Computed values

Q: What does PET-MAD-S 1.6+D3(BJ) (machine-learned potential) give for WAlO₄ (C2/m) (+1.5% shear strain between [100] and [010])?
A: The ΔE vs. the undeformed cell is 1.026 meV per atom and the σ_shear is 2.285 GPa.

Q: What does r2SCAN give for Cs2MgZnP2 (P-4m2)?
A: The calculated band gap is 1.1 eV.

Q: What does HSE06 + spin-orbit coupling give for electrons in CuAu-ordered copper aluminum diselenide?
A: The S (300 K, doping 1e+18 cm⁻³) is -302 uV/K, the S (300 K, doping 1e+19 cm⁻³) is -128 uV/K and the S (300 K, doping 1e+20 cm⁻³) is -35 uV/K.

Q: What does LDA give for In₂AlGaN₂Sb₂ (Pm)?
A: The density of states within about 0.2 eV of the Fermi energy is 0.177 states/eV per atom.

Q: What does r2SCAN give for YCo₄B₄ (P4₂/n)?
A: The Y 4d partial density of states at the Fermi level per eV per Y atom is 0.22, the Co 3d partial density of states at the Fermi level per eV per Co atom is 0.48 and the B 2p partial density of states at the Fermi level per eV per B atom is 0.082.

Q: What does r2SCAN give for YRu₄B₄ (I4₁/acd) (remark: metallic, and in good metals electrons carry most of the heat)?
A: The Wiedemann–Franz estimate of the electron thermal conductivity in PBEsol at 300 K is 5.1 W/(m·K), the K/G is 2.22, the P-wave velocity V_P is 6.93 km s⁻¹, the v_t is 3.67 km s⁻¹, the Debye sound velocity v_D is 4.11 km s⁻¹, the characteristic Debye temperature Θ is 541 K and the lower limit of lattice thermal conductivity is 1.6 W/(m·K).

Task: estimate the HISS result for CdHg₃Te₂Se₂ (C2).
Answer: mean atomic volume 32 Å³/atom

Q: What does HSE06 give for C8H7NO4S (P-1)?
A: The calculated smallest direct band-gap energy E_g,dir is 2.69 eV and the calculated band gap in the presence of spin-orbit coupling is 2.66 eV.

Task: estimate the r2SCAN+rVV10 result for C₆H₆MnN₄S₂ (P2₁/c).
Answer: Néel transition temperature 19 K, mean-field critical temperature 72 K, paramagnetic Curie temperature θ_p -72 K, magnon band width 7.2 meV and spin-wave velocity v_sw (maximum) 3.7 km s⁻¹

Q: What does PBEsol+DMFT at 600 K with a fixed double counting, paramagnetic give for Hf₃V₂C₂ (I4/mmm) (double counting: fixed, bands: pbesol, kelvin: 600)?
A: The E_g (DMFT, paramagnetic) is 0.0 eV, the correlation-induced mass enhancement calculated with DMFT is 1.42, the DMFT Sommerfeld coefficient per mole of formula units is 25.5 mJ/(mol K²), the largest PM-state long-lived site magnetic moment along one axis calculated with DMFT is 0.64 μB and the maximum instantaneous local moment along a single axis (DMFT) is 1.98 μB.

Q: What does r2SCAN+rVV10 give for AgCrO₄ (C2/m)?
A: The CBM effective mass is 3.50 mₑ.

Q: What does r2SCAN + spin-orbit coupling give for electrons in In₂(CN₂)₃ (R3̄c)?
A: The S (600 K, doping 1e+18 cm⁻³) is -577 uV/K, the S (600 K, doping 1e+19 cm⁻³) is -380 uV/K, the S (600 K, doping 1e+20 cm⁻³) is -192 uV/K and the S (600 K, doping 1e+21 cm⁻³) is -60 uV/K.

Q: What does r2SCAN give for the (111) Ba₂MgMoO₆ surface (Fm3̄m) (terminated by half a layer of Mg over BaO₃, from the bulk band edges)?
A: The VBM depth below vacuum is 4.2 eV.

Task: estimate the HSE06 result for the Sn_In–Hᵢ center in IGZO (P2/m) (an ordered alloy).
Answer: complex binding energy for Sn_In⁺ + Hᵢ⁺ -> (Sn_In–Hᵢ)²⁺ (energy cost of separating the pair) -0.41 eV

Task: estimate the r2SCAN + spin-orbit coupling result for electrons in Ca₃Cu₂Zn₂P₄ (P3̄m1) (remark: The undoped crystal's own electrons and holes change the coefficient by 10 μV/K or more up to 10¹⁹ per cm³ at 300 K, up to 10²⁰ at 600 K and up to 10²⁰ at 900 K, and the second set's often at heavier doping and lower temperature too. Those values, of which some even have their sign reversed, hang on the gap, and on giving electrons and holes the same relaxation time. r2SCAN usually makes a gap too narrow. HSE06 gives these bands a gap of 0.64 eV).
Answer: S (900 K, doping 1e+18 cm⁻³) 63 uV/K, S (900 K, doping 1e+19 cm⁻³) 43 uV/K, S (900 K, doping 1e+20 cm⁻³) -145 uV/K and S (900 K, doping 1e+21 cm⁻³) -156 uV/K

Q: What does r2SCAN give for Pd2PtAs (Cmcm)?
A: The d_NN(Pt–As) is 2.51 Å and the d_NN(Pd–As) is 2.56 Å.

Q: What does r2SCAN+rVV10 give for Bi(0001) deposited on Ga₂AsP(100) [zincblende (110)]?
A: The shortest interfacial contact distance is 2.92 Å and the interfacial dipole is -0.62 eV.

Q: What does r2SCAN give for Ni₃Sb₂Te₂ (Cm)?
A: The compression modulus is 83 GPa.

Q: What does optB88-vdW give for Ru₂Si (Fm3̄m) (at 12 GPa)?
A: The lowest optical phonon frequency at Γ (imaginary shown as negative) is 209.3 1/cm.

Task: estimate the r2SCAN+U result for AlTiO₃ (P1).
Answer: highest phonon frequency ω_max 793 1/cm, maximum ω_LO(Γ) 793 1/cm, phonon band center 431 1/cm, Debye temperature θ_D from the average phonon frequency 827 K, largest frequency gap in the phonon band structure 0 1/cm and zero-point energy 80.2 meV per atom

Task: estimate the r2SCAN result for SrMgAu₂ (R3̄m).
Answer: Sr 4d partial density of states at the Fermi level per eV per Sr atom 0.51 and Au 5d partial density of states at the Fermi level per eV per Au atom 0.039

Q: What does r2SCAN give for La₂Au₆Si₃ (P6̄2m)?
A: The La-site V_zz is 3.58 ×10²¹ V/m², the EFG asymmetry parameter η at the La site is 0.00, the magnitude of the La quadrupole coupling constant is 17.8 MHz, the highest pure quadrupole resonance frequency of lanthanum is 3.82 MHz and the Si-site V_zz is -0.74 ×10²¹ V/m².

Task: estimate the GW (G₀W₀@r2SCAN) result for rhombohedral sulfur (R3̄).
Answer: calculated band gap 4.1 eV
In experiments on S (orthorhombic, Fddd), the band gap is 2.6 eV.

Q: What does r2SCAN give for ZrNi₄Pt (F4̄3m)?
A: The magnetic moment per atom is 0.2 Bohr magnetons per atom.

Task: estimate the SG4 result for BaPtAlIn (Cm).
Answer: calculated band gap 0.0 eV

Q: What does r2SCAN give for La₃ONSe₂ (C2/m) (at 300 K)?
A: The lattice contribution to the thermal conductivity is 2.6 W/(m·K), the isotopically pure κ_ph is 2.6 W/(m·K), the lattice thermal conductivity at a grain size of 100 nm is 1.9 W/(m·K), the lattice thermal diffusivity α_L is 1.7 mm²/s, the isochoric heat capacity Cv is 1.55 MJ/(m³ K) and the heat-capacity-weighted anharmonic linewidth-to-frequency ratio in percent is 2.0.

Task: estimate the LDA result for W₂AuPd₃ (Pmm2) (+0.8% uniaxial strain along [001]).
Answer: calculated band gap 0.0 eV

Q: What does r2SCAN give for NiCrTiS₄ (Imma)?
A: The Ni 3d partial density of states at the Fermi level per eV per Ni atom is 0.29, the Cr 3d partial density of states at the Fermi level per eV per Cr atom is 0.080, the Ti 3d partial density of states at the Fermi level per eV per Ti atom is 0.20 and the S 3p partial density of states at the Fermi level per eV per S atom is 0.044.

Task: estimate the r2SCAN with HSE06 band edges result for the Asᵢ defect in c-indium oxide.
Answer: charge-state transition level (3+/5+) referenced to the VBM 0.55 eV, charge-state transition level (3+/5+) under the CBM 2.04 eV and donor ionization energy (0/+) 0.03 eV

Task: estimate the r2SCAN result for BaCuAgSn₂ (I4̄m2).
Answer: DOS at the Fermi level 0.37 per eV per atom

Q: What does r2SCAN give for Mg₂ScNbO₆ (R3)?
A: The formation energy is -3.2 eV per atom.

Q: What does r2SCAN give for BaRh2In2 (C2/m)?
A: The Ba-site V_zz is -10.8 ×10²¹ V/m², the EFG asymmetry parameter η at the Ba site is 0.50, the magnitude of the Ba quadrupole coupling constant is 61.4 MHz, the highest pure quadrupole resonance frequency of barium is 31.9 MHz, the Rh-site V_zz is -3.70 ×10²¹ V/m² and the EFG asymmetry parameter η at the Rh site is 0.72.